Computed values

VHfGe (P4/nmm); r2SCAN; average on-site harmonic force constant for hafnium: 193 N/m; average on-site harmonic force constant for vanadium: 187 N/m; average on-site harmonic force constant for germanium: 205 N/m
Ga5Mn2 (P4/mbm); r2SCAN; average on-site harmonic force constant for manganese: 125 N/m; average on-site harmonic force constant for gallium: 101 N/m
CuSnN2H12O6 (P-1); r2SCAN+rVV10; average on-site harmonic force constant for nitrogen: 830 N/m; average on-site harmonic force constant for hydrogen: 259 N/m; average on-site harmonic force constant for copper: 231 N/m; average on-site harmonic force constant for tin: 456 N/m; average on-site harmonic force constant for oxygen: 368 N/m
Cu3Au-type RhMn3; r2SCAN; average on-site harmonic force constant for manganese: 125 N/m; average on-site harmonic force constant for rhodium: 142 N/m
AuSO4 (gold(II) sulfate) (P-1); r2SCAN+rVV10; average on-site harmonic force constant for gold: 300 N/m; average on-site harmonic force constant for sulfur: 1104 N/m; average on-site harmonic force constant for oxygen: 359 N/m
hexagonal GaTe (P63/mmc); r2SCAN+rVV10; average on-site harmonic force constant for gallium: 133 N/m; average on-site harmonic force constant for tellurium: 111 N/m
In2AgSbTe2 (Cmc21); r2SCAN+rVV10; average on-site harmonic force constant for silver: 58 N/m; average on-site harmonic force constant for indium: 98 N/m; average on-site harmonic force constant for antimony: 129 N/m; average on-site harmonic force constant for tellurium: 93 N/m
ordered Rb0.5K0.5ZnSb (P-3m1); r2SCAN+rVV10; average on-site harmonic force constant for rubidium: 27 N/m; average on-site harmonic force constant for potassium: 27 N/m; average on-site harmonic force constant for zinc: 88 N/m; average on-site harmonic force constant for antimony: 105 N/m
MnY2S4 (Fd-3m); r2SCAN; average on-site harmonic force constant for yttrium: 144 N/m; average on-site harmonic force constant for manganese: 83 N/m; average on-site harmonic force constant for sulfur: 107 N/m
BiZnCa2N (P4/mmm); r2SCAN; average on-site harmonic force constant for calcium: 88 N/m; average on-site harmonic force constant for zinc: 79 N/m; average on-site harmonic force constant for bismuth: 90 N/m; average on-site harmonic force constant for nitrogen: 102 N/m
SnMgSb2 (I-42d); r2SCAN+rVV10; average on-site harmonic force constant for magnesium: 80 N/m; average on-site harmonic force constant for tin: 137 N/m; average on-site harmonic force constant for antimony: 117 N/m
cubic perovskite strontium germanate; r2SCAN; average on-site harmonic force constant for strontium: 140 N/m; average on-site harmonic force constant for germanium: 368 N/m; average on-site harmonic force constant for oxygen: 190 N/m
BiCa2Ba2PO (I4mm); r2SCAN+rVV10; average on-site harmonic force constant for barium: 65 N/m; average on-site harmonic force constant for calcium: 90 N/m; average on-site harmonic force constant for bismuth: 82 N/m; average on-site harmonic force constant for phosphorus: 60 N/m; average on-site harmonic force constant for oxygen: 89 N/m
Ba3NbF10 (Cmcm); r2SCAN; average on-site harmonic force constant for barium: 108 N/m; average on-site harmonic force constant for niobium: 496 N/m; average on-site harmonic force constant for fluorine: 98 N/m
Nb2NiSe2S4 (C2/m); r2SCAN+rVV10; average on-site harmonic force constant for nickel: 202 N/m; average on-site harmonic force constant for niobium: 270 N/m; average on-site harmonic force constant for selenium: 131 N/m; average on-site harmonic force constant for sulfur: 164 N/m
CrV(PO4)2F2 (P-1); r2SCAN+U; average on-site harmonic force constant for chromium: 369 N/m; average on-site harmonic force constant for vanadium: 505 N/m; average on-site harmonic force constant for phosphorus: 925 N/m; average on-site harmonic force constant for oxygen: 352 N/m; average on-site harmonic force constant for fluorine: 148 N/m
KNa2BO3 (Pmmn); r2SCAN; average on-site harmonic force constant for potassium: 40 N/m; average on-site harmonic force constant for sodium: 75 N/m; average on-site harmonic force constant for boron: 600 N/m; average on-site harmonic force constant for oxygen: 276 N/m
ordered Mg0.5Cd0.5Se (Pmc21); r2SCAN+rVV10; average on-site harmonic force constant for magnesium: 98 N/m; average on-site harmonic force constant for cadmium: 90 N/m; average on-site harmonic force constant for selenium: 115 N/m
MnCs3F7 (P4/mbm); r2SCAN+U; average on-site harmonic force constant for cesium: 34 N/m; average on-site harmonic force constant for manganese: 663 N/m; average on-site harmonic force constant for fluorine: 119 N/m
6H-Ru2GdBa3O9; r2SCAN; average on-site harmonic force constant for barium: 73 N/m; average on-site harmonic force constant for gadolinium: 248 N/m; average on-site harmonic force constant for ruthenium: 557 N/m; average on-site harmonic force constant for oxygen: 165 N/m
WCu2Te4 (P-42m); r2SCAN+rVV10; average on-site harmonic force constant for copper: 94 N/m; average on-site harmonic force constant for tungsten: 340 N/m; average on-site harmonic force constant for tellurium: 135 N/m
As2SO6 (P21212); r2SCAN+rVV10; average on-site harmonic force constant for arsenic: 347 N/m; average on-site harmonic force constant for sulfur: 1186 N/m; average on-site harmonic force constant for oxygen: 316 N/m
AlZn2AgSe4 (I-42m); r2SCAN; average on-site harmonic force constant for silver: 56 N/m; average on-site harmonic force constant for zinc: 90 N/m; average on-site harmonic force constant for aluminum: 173 N/m; average on-site harmonic force constant for selenium: 138 N/m
W2Gd2O9 (P21/c); r2SCAN; average on-site harmonic force constant for gadolinium: 179 N/m; average on-site harmonic force constant for tungsten: 739 N/m; average on-site harmonic force constant for oxygen: 243 N/m
LaSc3(BO3)4 (lanthanum scandium borate) (C2/c); r2SCAN; average on-site harmonic force constant for lanthanum: 171 N/m; average on-site harmonic force constant for scandium: 261 N/m; average on-site harmonic force constant for boron: 611 N/m; average on-site harmonic force constant for oxygen: 322 N/m
RuRhCaO6 (P-31c); r2SCAN; average on-site harmonic force constant for calcium: 80 N/m; average on-site harmonic force constant for rhodium: 516 N/m; average on-site harmonic force constant for ruthenium: 495 N/m; average on-site harmonic force constant for oxygen: 190 N/m
RbCr(C2O4)2·2H2O (C2/m); r2SCAN+U; average on-site harmonic force constant for rubidium: 30 N/m; average on-site harmonic force constant for chromium: 444 N/m; average on-site harmonic force constant for hydrogen: 237 N/m; average on-site harmonic force constant for carbon: 860 N/m; average on-site harmonic force constant for oxygen: 461 N/m
Mg3Se2S (Immm); r2SCAN; average on-site harmonic force constant for magnesium: 67 N/m; average on-site harmonic force constant for selenium: 99 N/m; average on-site harmonic force constant for sulfur: 90 N/m
MgCdS2 (I41/amd); r2SCAN; average on-site harmonic force constant for magnesium: 63 N/m; average on-site harmonic force constant for cadmium: 76 N/m; average on-site harmonic force constant for sulfur: 91 N/m
AlZrCo2 (Fm-3m); r2SCAN; average on-site harmonic force constant for cobalt: 135 N/m; average on-site harmonic force constant for zirconium: 234 N/m; average on-site harmonic force constant for aluminum: 135 N/m
C14 Be2Cr; r2SCAN; average on-site harmonic force constant for chromium: 189 N/m; average on-site harmonic force constant for beryllium: 165 N/m
InPd2Pu2 (P4/mbm); r2SCAN; average on-site harmonic force constant for plutonium: 86 N/m; average on-site harmonic force constant for palladium: 65 N/m; average on-site harmonic force constant for indium: 59 N/m